Simulation summary

With r²SCAN, we obtain for Co2IrPd2 (P-6m2) a cell volume of 134.6 Å³ and a number of formula units Z of 2.